hybrid DFT (HSE06) run on KMgAlAs₂ (P2/m) finished: unit-cell volume (10 atoms) = 254.4 Å³, volume per atom = 25.44 Å³
DFT (r2SCAN) run on Sc₃AsS₂ (C2/m) finished: volume of the conventional unit cell (Z = 4) = 448.3 Å³
DFT (r2SCAN) run on Ga₃AlN₄ (Cm) finished: conventional cell volume = 178.7 Å³, number of formula units Z = 2, volume per atom = 11.17 Å³
DFT (r2SCAN) run on C15b GdMgNi₄ finished: volume of the unit cell = 337.9 Å³, number of atoms in the cell = 24
DFT (PBEsol) run on wurtzite AlAs (P63mc) finished: volume of the conventional unit cell (Z = 2) = 91.65 Å³
DFT (r2SCAN) run on K₂YGaTe₄ (P1̄) finished: unit cell volume (16 atoms) = 581.1 Å³
PET-OMat-S (machine-learned potential) run on Pt₃AuSb₈ (R3̄) finished: cell volume (hexagonal axes, Z = 3) = 867.9 Å³, volume per atom = 24.11 Å³
PET-OMat-S (machine-learned potential) run on ZrSi (Fm3̄m) finished: volume of the unit cell (Z = 4) = 157.4 Å³, volume per atom = 19.68 Å³
DFT (PBEsol) run on Ti₃Ni₄Ge₂Si₂ (Immm) finished: unit-cell volume = 286.8 Å³, number of formula units Z = 2
rSCAN run on galena (PbS) finished: cell volume V (Z = 4) = 212.3 Å³
DFT (r2SCAN) run on Sillén-type BaBiO2Br (Cmcm) finished: unit cell volume = 467.2 Å³, number of atoms in the cell = 20
r2SCAN+U run on Sr₄NiTaO₈ (P4/nmm) finished: cell volume V (28 atoms) = 387.8 Å³
DFT (r2SCAN) run on Sb (P4/mmm) finished: cell volume (1 atom) = 29.46 Å³
DFT (r2SCAN) run on Sb₄SeTe₅ (Imm2) finished: volume of the conventional unit cell = 619.9 Å³, number of formula units Z = 2
r2SCANh run on Sr₁₅SnW₈O₄₀ (P1) finished: cell volume V = 889.0 Å³, number of atoms in the cell = 64
TPSS run on Li₆CdZn (R3̄m) finished: volume of the conventional unit cell (hexagonal axes) = 414.7 Å³, number of formula units Z = 3, volume per atom = 17.28 Å³
DFT (r2SCAN) run on NiAs-type CuSn (P63/mmc) finished: unit cell volume = 74.37 Å³, number of formula units Z = 2, volume per atom = 18.59 Å³
optB88-vdW run on SeO₂ (P4₂/mnm) finished: unit cell volume (Z = 2) = 77.33 Å³
vdW-DF-cx run on CrF₃ (R3̄c) finished: cell volume V (hexagonal axes) = 276.2 Å³, number of formula units Z = 6
DFT (PBEsol) run on Nb (Im3̄m) finished: unit cell volume (2 atoms) = 34.98 Å³
PET-OMat-S (machine-learned potential) run on HfZr2Cu (P4/mmm) finished: unit cell volume (Z = 1) = 80.10 Å³, volume per atom = 20.03 Å³
GFN1-xTB (tight binding) run on Ga₃Al₅PAs₇ (Pm) finished: volume of the unit cell (16 atoms) = 357.7 Å³, volume per atom = 22.36 Å³
hybrid DFT (HSE06) run on In4AlP3SbAs (Cm) finished: conventional cell volume (20 atoms) = 534.2 Å³
r2SCAN+rVV10 run on Sr₂Mn₂SbAs₃ (Pmn2₁) finished: unit cell volume = 386.1 Å³, number of atoms in the cell = 16